First-principles data

We ran r2SCAN+rVV10 on P6_3mc GaN(10-10) covered by P4_2/mnm SnO2(110) and found that its work of separation is 1.39 J/m², its shortest distance across is 1.84 Å and its interface dipole is 0.977 eV.

We ran r2SCAN+rVV10 on Fm-3m Na2Se(110) covered by I-42d AgInSe2(110) and found that its work of separation is 0.59 J/m², its shortest distance across is 2.63 Å and its interface dipole is 1.29 eV.

We ran r2SCAN+rVV10 on Pm-3m BaMoO3(100) covered by P4/mmm NbRu(101) and found that its work of separation is 3.06 J/m², its shortest distance across is 2.09 Å and its contact potential is 1.26 eV.

We ran r2SCAN+rVV10 on I4/mmm MoSi2(001) covered by P6_3/mmc Co(0001), fit 2 and found that its work of separation is 4.03 J/m², its shortest distance across is 2.18 Å and its contact potential is 0.571 eV.